Simulation summary

At the r2SCAN level, zinc-blende BeSe shows a mean linear thermal expansion coefficient at 300 K of 7.025 10⁻⁶/K, a mean Grüneisen parameter at 300 K of 0.887, a heat capacity at constant pressure at 300 K of 39.86 J/(mol K) and an entropy at 298.15 K of 42.68 J/(mol K). At the r2SCAN level, monoclinic Mg3 Pd2 Y2 [C2/m, no. 12] shows an energy above hull of 6 meV/atom, a cohesive energy of 3.67 eV/atom, a states at Fermi level of 0.51 per eV per atom, an unenhanced Sommerfeld coefficient of 8.33 mJ/(mol K²) and a density of 5.04 g/cm³.